Crystal  Space group  Case  Theory  BEEF-vdW energy relative to the mixture of competing phases [meV per atom]
Sc5Pt2Bi  I4/mcm, tetragonal  compare: mixture  BEEF-vdW against the same mixture relaxed again  35